DFT results

Crystal & Symmetry & System & Method & Thin-film refractive index (n) at λ = 193 nm & Film k at 193 nm \\
\hline
InGa3Al4I16 & P2 & gap: HSE06, wavelength: 193, period: 100, width: 30, height: 150 & r2SCAN with the gap of HSE06, with independent particles & 2.11 & 1.26 \\